We ran SevenNet-0 (machine-learned potential) on Li4HgN2 in R-3m and found that its cell volume V (hexagonal axes, 21 atoms) is 246.9 Å³.

We ran LDA on NbS2H in R3m and found that its cell volume V (hexagonal axes, Z = 3) is 169.1 Å³.

We ran PET-OMat-S (machine-learned potential) on Mg4La5Y3 in I4/mmm and found that its cell volume V (24 atoms) is 760.2 Å³.

We ran PBEsol on Cs2GeBr2F4 in I4/mmm and found that its cell volume V (18 atoms) is 437.6 Å³.

We ran PET-OMat-S (machine-learned potential) on zinc-blende TiC in F-43m and found that its cell volume V is 106.2 Å³ and its number of atoms in the cell is 8.

We ran PBEsol on ReMoPAs3 in Cm and found that its cell volume V (12 atoms) is 190.0 Å³.

We ran EAM (force field) on Pd2Co3Ni2 in R3m and found that its cell volume V (hexagonal axes) is 259.4 Å³, its number of atoms in the cell is 21 and its volume per atom is 12.35 Å³.

We ran r2SCAN on B4P3Sb in P3m1 and found that its cell volume V (8 atoms) is 105.6 Å³ and its volume per atom is 13.20 Å³.

We ran r2SCAN on antifluorite Ca2Sn and found that its cell volume V is 430.8 Å³, its number of atoms in the cell is 12 and its volume per atom is 35.90 Å³.

We ran r2SCAN on Ta8InC4 in C2/m and found that its cell volume V is 372.6 Å³ and its number of formula units Z is 2.

When La3AsO6 in Cmc2_1 is calculated with r2SCAN, the cell volume V is 679.2 Å³ and the number of formula units Z is 4.

We ran optPBE-vdW on ZnS in P3m1 and found that its cell volume V is 980.8 Å³ and its number of atoms in the cell is 48.

We ran r2SCAN+D4 on C4H4GaI3N2 in P-1 and found that its cell volume V is 549.8 Å³ and its number of atoms in the cell is 28.

When HfZr2NbTe8 in C2/m is calculated with rev-vdW-DF2, the cell volume V (Z = 2) is 689.2 Å³.

When KNO2 in C2 is calculated with GAM, the cell volume V is 149.9 Å³ and the number of formula units Z is 2.

We ran LDA on Sr2ZrNbO6 in P4/mmm and found that its cell volume V (Z = 1) is 132.4 Å³.

We ran LDA on CaMgScWO6 in Cm and found that its cell volume V is 224.0 Å³ and its number of formula units Z is 2.

When ordered GeS0.25Se0.5Te0.25 in Pm is calculated with rev-vdW-DF2, the cell volume V (8 atoms) is 194.2 Å³ and the volume per atom is 24.28 Å³.

When Cs2SeBr6 in Fm-3m is calculated with PBEsol, the cell volume V is 1220 Å³ and the number of formula units Z is 4.

When CdHfF6 in Fm-3m is calculated with PET-MAD-S 1.6 (machine-learned potential), the cell volume V is 599.0 Å³ and the number of atoms in the cell is 32.

We ran r2SCAN on ScNi2Pd2H4 in C2/m and found that its cell volume V is 158.0 Å³ and its number of formula units Z is 2.

We ran r2SCAN on Pr3Pt8Ga3 in C2/m and found that its cell volume V is 538.4 Å³ and its number of formula units Z is 2.

We ran PET-MAD-S 1.6 (machine-learned potential) on Cd2HgSe3 in P3m1 and found that its cell volume V (Z = 1) is 175.1 Å³.

We ran PBE on LiNi2S4 in Fd-3m and found that its cell volume V (Z = 8) is 919.3 Å³ and its volume per atom is 16.42 Å³.